Calculated properties

At the r²SCAN+U+rVV10 level, Ti3PoCl7 [P3m1, no. 156] shows an effective hole mass parallel to the ab plane of 2.5 mₑ and a m_h* along c of 5.0 mₑ. At the r²SCAN+rVV10 level, C36H38 [P-1, no. 2] shows an effective mass of holes in a direction inclined at 2° to [011] of 2.9 mₑ and a hole eff. mass (24° from bc-plane normal) of 44 mₑ.